Computed values

According to GGA-PBE, NbSi3C2Ge2 (Cm) has a volume of the unit cell of 235.7 Å³, a number of formula units Z of 2 and a volume per atom of 14.73 Å³.
At the GGA-PBE level, NaCsCl₂ (R3̄m, #166) shows a cell volume (hexagonal axes) of 389.3 Å³ and a number of formula units Z of 3.
At the optB88-vdW level, cubic magnesium silicide shows a unit-cell volume (Z = 4) of 260.7 Å³.
According to GGA-PBEsol, TiP-type HfAs (P63/mmc) has a unit cell volume of 155.0 Å³ and a number of formula units Z of 4.
According to DFT-LDA, Ba₂AlTaO₆ (barium aluminum tantalate) (P4/mmm, #123) has a unit cell volume (Z = 1) of 124.4 Å³.
According to r²SCAN, VZrGe₂ (P3̄m1, #164) has a volume of the unit cell of 75.00 Å³, a number of formula units Z of 1 and a volume per atom of 18.75 Å³.
At the BEEF-vdW level, CsLaSe2O8 (P-3m1) shows a unit-cell volume of 276.1 Å³ and a number of atoms in the cell of 12.
At the SOGGA level, Ti₃VC₂Si₂ (Pmm2, #25) shows a unit cell volume (Z = 1) of 102.4 Å³.
At the r²SCAN level, PbNb5Se8 (C2/m) shows a unit-cell volume (28 atoms) of 591.9 Å³ and a volume per atom of 21.14 Å³.
According to GGA-PBEsol, InZr₄C₂Se (P6̄m2, #187) has a unit cell volume of 135.7 Å³ and a number of atoms in the cell of 8.
At the r2SCAN+rVV10 level, AlGeTe (R3̄m, #166) shows a unit cell volume (hexagonal axes, 18 atoms) of 506.0 Å³.
At the r²SCAN level, MgBaS₂O₈ (P3̄m1, #164) shows a unit cell volume (12 atoms) of 168.4 Å³.